{"formula": "rhombohedral GeSb2Se4", "sg": "R-3m", "case": "electron carriers", "xc": "HSE06 + spin-orbit coupling", "maximum power factor divided by relaxation time at 300 K [×10¹⁰ W/(m K² s)]": 11, "maximum power factor divided by relaxation time at 600 K [×10¹⁰ W/(m K² s)]": 36}
{"formula": "monoclinic CsUO3Br", "sg": "P21/m", "xc": "r2SCAN+rVV10", "electron mass parallel to the b-axis [m₀]": 7.2}
{"formula": "Ce3Pr2NdN6", "sg": "C2/m", "xc": "DFT-r2SCAN", "net magnetization M excluding the 4f moments of praseodymium and neodymium [μB per formula unit]": 0.00}
{"formula": "monoclinic Ca2Mg3Ag2", "sg": "C2/m", "xc": "DFT-r2SCAN", "44 component of the elastic stiffness tensor in Voigt notation [GPa]": 37.0, "55 component of the elastic stiffness tensor in Voigt notation [GPa]": 17.5, "66 component of the elastic stiffness tensor in Voigt notation [GPa]": 24.5, "15 component of the elastic stiffness tensor in Voigt notation [GPa]": -0.2, "25 component of the elastic stiffness tensor in Voigt notation [GPa]": 1.9, "35 component of the elastic stiffness tensor in Voigt notation [GPa]": 6.2}
{"formula": "SrCu4Sn12", "sg": "Im-3", "xc": "DFT-r2SCAN", "Sr 4d partial density of states at the Fermi level per eV per Sr atom": 0.22, "Cu 3d partial density of states at the Fermi level per eV per Cu atom": 0.076, "Sn 5s partial density of states at the Fermi level per eV per Sn atom": 0.066, "Sn 5p partial density of states at the Fermi level per eV per Sn atom": 0.43}
{"formula": "orthorhombic Ni4AgIn", "sg": "Cmmm", "xc": "rev-vdW-DF2", "average volume per atom [Å3/atom]": 13.2}
{"formula": "RbO2Cl", "sg": "Cmcm", "case": "+1% biaxial strain in the (001) plane, other dimensions held", "xc": "r2SCAN+D4", "total energy per atom referenced to zero strain [meV atom⁻¹]": 0.678, "average in-plane normal stress (+ tensile, − compressive) [GPa]": 0.536}
{"formula": "orthorhombic Li2GaAlO4", "sg": "Imma", "xc": "DFT-r2SCAN", "average volume per atom [Å3/atom]": 8.3}
{"formula": "monoclinic CsRb3Pb2Sn2", "sg": "Pm", "xc": "PET-OMAD-S (machine-learned potential)", "average volume per atom [Å3/atom]": 42.4}
{"formula": "EuSe2", "sg": "I4/mcm", "xc": "HSEsol", "ΔE_f [eV per atom]": -1.54}
{"formula": "orthorhombic WO3 (tungstic oxide)", "sg": "Cmcm", "xc": "DFT-r2SCAN", "Bader partial charge averaged over W sites [e]": 3.19, "Bader partial charge averaged over O sites [e]": -1.06}
{"formula": "cubic Ti3TaO", "sg": "Pm-3m", "xc": "DFT-r2SCAN", "volumetric mass density [g/cm³]": 7.857, "mean nearest-neighbour (NN) spacing [Å]": 2.252, "cell parameter a [Å]": 4.160, "average O-site bond length (6 nearest neighbors) [Å]": 2.080}
{"formula": "trigonal GaCr3Te6", "sg": "P3m1", "xc": "r2SCAN+rVV10", "bulk elastic modulus [GPa]": 46}
{"formula": "tetragonal RaU2O7", "sg": "I41/amd", "xc": "DFT-r2SCAN", "electron effective mass for density of states calculations [m₀]": 23, "300 K effective density of conduction-band states N_C [per cm³]": 2.7e+21, "spacing of the two lowest CBs [eV]": 0.00, "valence-band hole effective mass [m₀]": 8.1, "hole DOS mass m_dh [m₀]": 13, "effective valence band density of states (300 K) [per cm³]": 1.2e+21}
{"formula": "(010) orthorhombic SrRh2O4 surface", "sg": "Pmmn", "case": "terminated by a half layer of Sr, with 2 O beneath", "xc": "DFT-r2SCAN", "workfunction [eV]": 2.13}
{"formula": "Ac3Al4Sn2", "sg": "C2/m", "xc": "DFT-r2SCAN", "number of electrons in occupied 5s states per Sn atom": 1.2, "Sn 5s-band center vs. E_F (occupied states) [eV]": -8.19, "number of electrons in occupied 5p states per Sn atom": 2.8, "Sn 5p-band center vs. E_F (occupied states) [eV]": -2.89}
{"formula": "Sc2InAlN4", "sg": "R3m", "xc": "optB88-vdW", "average electron effective mass [m₀]": 0.46}
{"formula": "wurtzite-derived Zn3MoN4", "case": "T = 600 K", "xc": "DFT-r2SCAN", "frequency at which the normalised accumulated lattice thermal conductivity reaches 50% [cm-1]": 63, "frequency at which the normalised accumulated lattice thermal conductivity reaches 90% [cm-1]": 144}
{"formula": "orthorhombic AgCuPdO4", "sg": "Imma", "xc": "DFT-HSE06", "computed energy gap [eV]": 0.00}
{"formula": "L21 Ru2HfSn", "xc": "PBE0", "computed lowest direct bandgap [eV]": 0.94}
{"formula": "rhombohedral KRb2BiF6", "sg": "R3", "xc": "DFT-r2SCAN", "static dielectric constant ε_0": 5.9}
{"formula": "Na3Y2TiTe6", "sg": "C2/m", "xc": "r2SCAN+rVV10", "centre of gravity of the occupied Te 5p states with respect to the top of the valence band [eV]": -2.34}
{"formula": "monoclinic Fe4As3", "sg": "C2/m", "xc": "DFT-r2SCAN", "average volume per atom [Å3/atom]": 14.5}
{"formula": "tetragonal Sc2Ni2Rh4P", "sg": "I4/mmm", "xc": "DFT-r2SCAN", "unscreened free-carrier plasma energy ħω_p [eV]": 2.89, "lowest unscreened intraband plasma energy over electric-field directions [eV]": 2.48, "lowest plasmon frequency [eV]": 12.58, "−ε_1/ε_2 at 633 nm": 0.06, "solar-weighted absorptance of an optically thick sample [%]": 42, "light transmittance τ_v of a 10 nm layer [%]": 20}
{"formula": "Cs2RuO4", "sg": "Pnma", "xc": "DFT-r2SCAN", "Cs phonon band center [cm-1]": 59, "Ru phonon band center [cm-1]": 220, "O phonon band center [cm-1]": 353}
{"formula": "C2/m arsenic telluride (100) covered by Fm-3m thorium monoselenide (100)", "xc": "r2SCAN+rVV10", "shortest nearest-neighbor distance across the interface [Å]": 3.25, "interface dipole [eV]": -1.09}
{"formula": "monoclinic Hf2ZrTi3N6", "sg": "C2/m", "case": "external pressure of 12 GPa", "xc": "DFT-PBEsol", "wavenumber of the lowest-lying optical phonon at the Brillouin zone centre (negative if imaginary) [cm-1]": 117.3}
{"formula": "trigonal SrNiTeO6", "sg": "P312", "case": "electron carriers", "xc": "HSE06 + spin-orbit coupling", "300 K Seebeck coefficient when doped to 1e+18 carriers per cubic centimeter [μV K⁻¹]": -677, "300 K Seebeck coefficient when doped to 1e+19 carriers per cubic centimeter [μV K⁻¹]": -479, "300 K Seebeck coefficient when doped to 1e+20 carriers per cubic centimeter [μV K⁻¹]": -285, "300 K Seebeck coefficient when doped to 1e+21 carriers per cubic centimeter [μV K⁻¹]": -121}
{"formula": "La3Rh2In3", "sg": "C2/m", "xc": "DFT-r2SCAN", "worst-axis resistivity scaling figure of merit ρ_0 × λ [×10⁻¹⁶ Ω m²]": 37.6}
{"formula": "TiRu3O8", "sg": "Immm", "xc": "DFT-r2SCAN", "linear strain along a (%) per 1% increase in volume": 0.30, "relative change in lattice constant b (%) for a volume expansion of 1%": 0.37, "% change in c per 1% change in cell volume": 0.33}
{"formula": "orthorhombic CsTbZnSe3", "sg": "Cmcm", "case": "Zn-on-Tb antisite", "xc": "r2SCAN+rVV10 with HSE06 band edges", "number of unpaired spins in the +1 charge state (4f electrons not counted)": 0.00, "number of unpaired spins in the 0 charge state (4f electrons not counted)": 1, "number of unpaired spins in the -1 charge state (4f electrons not counted)": 0.00}
{"formula": "hexagonal Zr3B4Se", "sg": "P-6m2", "xc": "DFT-r2SCAN", "bulk elastic modulus [GPa]": 202}